compound, space group, method, r2SCAN gap without SOC [eV]
BaLa2PtTe5, P4/mbm, DFT (r2SCAN), 0.47